Computed values

- Rb₂ErCl₅ in Pnma, #62: HSE06, on the structure from r²SCAN+rVV10 electronic permittivity in HSE06 2.62
- SiAsS in P1̄, #2: HSE06, on the structure from r²SCAN+rVV10 electronic permittivity in HSE06 6.46